Formula, Space group, Functional, Result
Tl2Zn3RhF12, C2/m, r²SCAN, unit cell volume (36 atoms) 576.0 Å³
Cs2TlBiF6, Fm-3m, LDA, unit cell volume (Z = 4) 863.0 Å³; volume per atom 21.58 Å³
rock-salt CdSe, -, PBEsol, unit cell volume (Z = 4) 178.2 Å³
RbAgGaF6, C2, LDA, unit cell volume (18 atoms) 295.1 Å³
Ba3As2Sb, "P-62m, No. 189", PBEsol, unit cell volume (Z = 2) 448.7 Å³
BeZnGeSiN4, "Pc, No. 7", HSE06, unit cell volume (Z = 2) 155.5 Å³; volume per atom 9.720 Å³
VNb2C3, "Immm, No. 71", PET-MAD-S 1.6 (machine-learned potential), unit cell volume 127.0 Å³; number of formula units Z 2; volume per atom 10.58 Å³
ZrTl2Ga, Fmmm, HSE12s, unit cell volume 347.9 Å³; number of atoms in the cell 16
Sn2ZnCa4, "R-3m, No. 166", r²SCAN, "unit cell volume (hexagonal axes, Z = 3) 644.7 Å³; volume per atom 30.70 Å³"
rock-salt NbC, -, PET-OMAD-S (machine-learned potential), unit cell volume 88.24 Å³; number of formula units Z 4; volume per atom 11.03 Å³
TiZrPb2O6, "I4mm, No. 107", AM05, unit cell volume (20 atoms) 269.0 Å³; volume per atom 13.45 Å³
filled skutterudite Os4BaSb12, -, r²SCAN, unit cell volume 831.3 Å³; number of formula units Z 2
NiCo2Pt6Mg3, "C2/m, No. 12", r²SCAN, unit cell volume 343.1 Å³; number of formula units Z 2
Sn9Rb2Cs2, "Imm2, No. 44", PBE, unit cell volume (26 atoms) 1181 Å³
Sn2GeSe4, "C2/m, No. 12", HSE06, unit cell volume (Z = 2) 362.9 Å³; volume per atom 25.92 Å³
ReNb, "Cmmm, No. 65", PBE, unit cell volume 65.15 Å³; number of atoms in the cell 4; volume per atom 16.29 Å³
UCuLiO4, "Imma, No. 74", r²SCAN, unit cell volume 359.5 Å³; number of formula units Z 4; volume per atom 12.84 Å³
Zn4HgS3Se2, "Imm2, No. 44", HSE06, unit cell volume 446.8 Å³; number of formula units Z 2
NaCl-type YC, -, SOGGA11, unit cell volume (Z = 4) 131.6 Å³
LaNi4Ga, Cmmm, HSE12s+SOC, unit cell volume 174.6 Å³; number of formula units Z 2
LiCa2ZnAsTe2, R3m, HSE06, "unit cell volume (hexagonal axes, 21 atoms) 542.2 Å³"
Sn2InPt3La3, "Amm2, No. 38", HSE12s, unit cell volume 427.1 Å³; number of atoms in the cell 18; volume per atom 23.73 Å³
L12 ScAl3, Pm-3m, LDA, unit cell volume 65.01 Å³; number of formula units Z 1
Hf4CN3, "Pm-3m, No. 221", PBE, unit cell volume 95.41 Å³; number of formula units Z 1